First-principles data

GaPd$_{14}$Sn (space group P4/mmm) by r2SCAN meta-GGA → theoretical band gap 0.0 eV
Ge$_7$Ru$_2$Y$_3$ (space group Cmmm) by r2SCAN meta-GGA → germanium 4p occupation number per atom 2.7, centroid of the occupied Ge 4p PDOS (E$_F$ = 0) -3.30 eV
AuTa (space group P4/nmm) by r2SCAN meta-GGA → mean Bader atomic volume of tantalum 16.3 Å³, mean Bader atomic volume of gold 18.9 Å³
AlMn$_4$Ta$_3$ (space group P4/mmm) by r2SCAN meta-GGA → magnetic moment per atom 0.7 μB/atom